First-principles data

Ba$_{3}$NiO$_{5}$ [I4/mcm] by r2SCAN+U -> EFG tensor eigenvalue V$_{zz}$ for Ni 4.23 ×10²¹ V/m², asymmetry parameter of the electric field gradient at Ni 0.04, magnitude of C$_{Q}$(Ni) 16.6 MHz, highest-frequency Ni NQR line 8.28 MHz
NaCa$_{2}$InCl$_{8}$ [P2/m] by r2SCAN+rVV10 -> EFG tensor eigenvalue V$_{zz}$ for Na -0.65 ×10²¹ V/m², asymmetry parameter of the electric field gradient at Na 0.98, magnitude of C$_{Q}$(Na) 1.64 MHz, highest-frequency Na NQR line 0.944 MHz, EFG tensor eigenvalue V$_{zz}$ for Ca -0.97 ×10²¹ V/m², asymmetry parameter of the electric field gradient at Ca 0.99
Zn$_{2}$BeO$_{3}$ [Imm2] by r²SCAN -> EFG tensor eigenvalue V$_{zz}$ for Zn -2.05 ×10²¹ V/m², asymmetry parameter of the electric field gradient at Zn 0.98, magnitude of C$_{Q}$(Zn) 6.06 MHz, highest-frequency Zn NQR line 1.61 MHz, EFG tensor eigenvalue V$_{zz}$ for Be -0.20 ×10²¹ V/m², asymmetry parameter of the electric field gradient at Be 0.56
Ba$_{4}$ZnGa$_{3}$ [Pmm2] by r²SCAN -> EFG tensor eigenvalue V$_{zz}$ for Zn -8.11 ×10²¹ V/m², asymmetry parameter of the electric field gradient at Zn 0.19, magnitude of C$_{Q}$(Zn) 23.9 MHz, highest-frequency Zn NQR line 7.13 MHz
Cs$_{2}$(NO$_{2}$)(NO$_{3}$) [Ima2] by r²SCAN -> EFG tensor eigenvalue V$_{zz}$ for Cs -1.97 ×10²¹ V/m², asymmetry parameter of the electric field gradient at Cs 0.09, magnitude of C$_{Q}$(Cs) 0.163 MHz, highest-frequency Cs NQR line 0.035 MHz
Tl2NiCl5 [P4/mmm] by r2SCAN+U+rVV10 -> EFG tensor eigenvalue V$_{zz}$ for Tl 7.92 ×10²¹ V/m², asymmetry parameter of the electric field gradient at Tl 0.15, EFG tensor eigenvalue V$_{zz}$ for Ni -1.78 ×10²¹ V/m², asymmetry parameter of the electric field gradient at Ni 0.00, magnitude of C$_{Q}$(Ni) 6.95 MHz, highest-frequency Ni NQR line 3.48 MHz
Sr$_{2}$Pd$_{3}$GaSi$_{4}$ [P$\bar{4}$m2] by r²SCAN -> EFG tensor eigenvalue V$_{zz}$ for Sr 2.98 ×10²¹ V/m², asymmetry parameter of the electric field gradient at Sr 0.67, magnitude of C$_{Q}$(Sr) 21.9 MHz, highest-frequency Sr NQR line 3.52 MHz, EFG tensor eigenvalue V$_{zz}$ for Ga -4.60 ×10²¹ V/m², asymmetry parameter of the electric field gradient at Ga 0.00
Mn$_{2}$FeReO$_{6}$ [P2$_{1}$/c] by r2SCAN+U -> EFG tensor eigenvalue V$_{zz}$ for Mn -4.33 ×10²¹ V/m², asymmetry parameter of the electric field gradient at Mn 0.00, magnitude of C$_{Q}$(Mn) 34.6 MHz, highest-frequency Mn NQR line 10.4 MHz, EFG tensor eigenvalue V$_{zz}$ for Fe 13.2 ×10²¹ V/m², asymmetry parameter of the electric field gradient at Fe 0.46
La$_{2}$Au$_{3}$Al$_{4}$Ge [P$\bar{4}$m2] by r²SCAN -> EFG tensor eigenvalue V$_{zz}$ for La -5.97 ×10²¹ V/m², asymmetry parameter of the electric field gradient at La 0.87, magnitude of C$_{Q}$(La) 29.8 MHz, highest-frequency La NQR line 5.85 MHz, EFG tensor eigenvalue V$_{zz}$ for Ge -12.5 ×10²¹ V/m², asymmetry parameter of the electric field gradient at Ge 0.00
trigonal NaPtTeO₆ [P3̄1c, no. 163] by r²SCAN -> EFG tensor eigenvalue V$_{zz}$ for O -11.3 ×10²¹ V/m², asymmetry parameter of the electric field gradient at O 0.82, magnitude of C$_{Q}$(O) 6.98 MHz, highest-frequency O NQR line 1.90 MHz
AgBiS2 [C2/c] by r²SCAN -> EFG tensor eigenvalue V$_{zz}$ for Bi -21.6 ×10²¹ V/m², asymmetry parameter of the electric field gradient at Bi 0.60, magnitude of C$_{Q}$(Bi) 221 MHz, highest-frequency Bi NQR line 35.7 MHz
Nb$_{2}$FeB$_{2}$ [Cmmm] by r²SCAN -> EFG tensor eigenvalue V$_{zz}$ for B -0.13 ×10²¹ V/m², asymmetry parameter of the electric field gradient at B 0.25, magnitude of C$_{Q}$(B) 0.126 MHz, highest-frequency B NQR line 0.064 MHz
Sr$_{2}$YZrO$_{6}$ [P2$_{1}$/c] by r²SCAN -> EFG tensor eigenvalue V$_{zz}$ for Sr -4.19 ×10²¹ V/m², asymmetry parameter of the electric field gradient at Sr 0.15, magnitude of C$_{Q}$(Sr) 30.9 MHz, highest-frequency Sr NQR line 5.14 MHz, EFG tensor eigenvalue V$_{zz}$ for Y 2.87 ×10²¹ V/m², asymmetry parameter of the electric field gradient at Y 0.67
YNiIrGe2 [P4/nmm] by r²SCAN -> EFG tensor eigenvalue V$_{zz}$ for Y -0.54 ×10²¹ V/m², asymmetry parameter of the electric field gradient at Y 0.00, EFG tensor eigenvalue V$_{zz}$ for Ni -1.71 ×10²¹ V/m², asymmetry parameter of the electric field gradient at Ni 0.00, magnitude of C$_{Q}$(Ni) 6.70 MHz, highest-frequency Ni NQR line 3.35 MHz
Pd6AuGe [P4/mmm] by r²SCAN -> EFG tensor eigenvalue V$_{zz}$ for Ge -1.91 ×10²¹ V/m², asymmetry parameter of the electric field gradient at Ge 0.00, magnitude of C$_{Q}$(Ge) 9.04 MHz, highest-frequency Ge NQR line 1.51 MHz
Sr$_{2}$SnGeTe$_{5}$ [Cmc2$_{1}$] by r2SCAN+rVV10 -> EFG tensor eigenvalue V$_{zz}$ for Sn -5.21 ×10²¹ V/m², asymmetry parameter of the electric field gradient at Sn 0.22, EFG tensor eigenvalue V$_{zz}$ for Ge -3.14 ×10²¹ V/m², asymmetry parameter of the electric field gradient at Ge 0.93, magnitude of C$_{Q}$(Ge) 14.9 MHz, highest-frequency Ge NQR line 2.29 MHz